With r²SCAN+rVV10, we obtain for SiSeS (space group Ima2) (at 600 K) a heat-carrier mean free path (median) of 6.9 nm, a median v<sub>g</sub> of heat-carrying phonons of 3.2 km s⁻¹ and a median lifetime of heat-carrying phonons of 2.0 ps.
With r2SCAN, we obtain for trigonal BaGe<sub>4</sub>O<sub>9</sub> (space group #150) (at 300 K) a heat-carrier mean free path (median) of 27 nm, a median v<sub>g</sub> of heat-carrying phonons of 2.3 km s⁻¹ and a median lifetime of heat-carrying phonons of 8.7 ps.
Calculations on orthorhombic HfMnSb<sub>2</sub>O<sub>8</sub> (space group #65) (at 600 K) with r²SCAN+U yield a heat-carrier mean free path (median) of 28 nm, a median v<sub>g</sub> of heat-carrying phonons of 3.3 km s⁻¹ and a median lifetime of heat-carrying phonons of 8.6 ps.
Calculations on osbornite (TiN) (at 600 K) with r2SCAN yield a heat-carrier mean free path (median) of 100 nm, a median v<sub>g</sub> of heat-carrying phonons of 4.8 km s⁻¹ and a median lifetime of heat-carrying phonons of 20 ps.
With r2SCAN, we obtain for K2LiAlP2 (space group Ibam) (at 300 K) a heat-carrier mean free path (median) of 27 nm, a median v<sub>g</sub> of heat-carrying phonons of 2.9 km s⁻¹ and a median lifetime of heat-carrying phonons of 7.6 ps.
Calculations on orthorhombic SnCdK<sub>2</sub> (space group #63) (at 300 K) with r2SCAN yield a heat-carrier mean free path (median) of 13 nm, a median v<sub>g</sub> of heat-carrying phonons of 1.4 km s⁻¹ and a median lifetime of heat-carrying phonons of 7.7 ps.
Calculations on monoclinic Ga<sub>2</sub>MgBa<sub>2</sub>P<sub>4</sub> (space group #12) (at 300 K) with r2SCAN yield a heat-carrier mean free path (median) of 20 nm, a median v<sub>g</sub> of heat-carrying phonons of 2.4 km s⁻¹ and a median lifetime of heat-carrying phonons of 8.2 ps.
Calculations on monoclinic In<sub>2</sub>Te<sub>2</sub>Se (space group #9) (at 300 K) with r²SCAN+rVV10 yield a heat-carrier mean free path (median) of 45 nm, a median v<sub>g</sub> of heat-carrying phonons of 1.4 km s⁻¹ and a median lifetime of heat-carrying phonons of 29 ps.
With r²SCAN+U, we obtain for monoclinic Fe<sub>3</sub>Ge<sub>2</sub>O<sub>8</sub> (space group #14) (at 600 K) a heat-carrier mean free path (median) of 31 nm, a median v<sub>g</sub> of heat-carrying phonons of 3.5 km s⁻¹ and a median lifetime of heat-carrying phonons of 6.7 ps.
Calculations on inverse spinel Ga<sub>2</sub>CoO<sub>4</sub> (space group #74) (at 600 K) with r²SCAN+U yield a heat-carrier mean free path (median) of 70 nm, a median v<sub>g</sub> of heat-carrying phonons of 3.8 km s⁻¹ and a median lifetime of heat-carrying phonons of 15 ps.
With r²SCAN+rVV10, we obtain for InAlS2 (space group C2/m) (at 300 K) a heat-carrier mean free path (median) of 6.9 nm, a median v<sub>g</sub> of heat-carrying phonons of 2.4 km s⁻¹ and a median lifetime of heat-carrying phonons of 2.8 ps.
Calculations on monoclinic Sc<sub>4</sub>GeTe<sub>4</sub> (space group #12) (at 600 K) with r²SCAN+rVV10 yield a heat-carrier mean free path (median) of 29 nm, a median v<sub>g</sub> of heat-carrying phonons of 2.1 km s⁻¹ and a median lifetime of heat-carrying phonons of 12 ps.
Calculations on monoclinic ThAg<sub>2</sub>Ba<sub>2</sub>Se<sub>5</sub> (space group #12) (at 300 K) with r²SCAN+rVV10 yield a heat-carrier mean free path (median) of 22 nm, a median v<sub>g</sub> of heat-carrying phonons of 1.5 km s⁻¹ and a median lifetime of heat-carrying phonons of 13 ps.
With r²SCAN+rVV10, we obtain for AlSiTe (space group R-3m) (at 600 K) a heat-carrier mean free path (median) of 44 nm, a median v<sub>g</sub> of heat-carrying phonons of 2.5 km s⁻¹ and a median lifetime of heat-carrying phonons of 24 ps.
With r2SCAN, we obtain for orthorhombic Ti<sub>6</sub>Ge<sub>5</sub> (space group #72) (at 300 K) a heat-carrier mean free path (median) of 35 nm, a median v<sub>g</sub> of heat-carrying phonons of 3.4 km s⁻¹ and a median lifetime of heat-carrying phonons of 11 ps.
Calculations on Ca3GeO (space group Pnma) (at 600 K) with r2SCAN yield a heat-carrier mean free path (median) of 1.5 nm, a median v<sub>g</sub> of heat-carrying phonons of 2.1 km s⁻¹ and a median lifetime of heat-carrying phonons of 0.71 ps.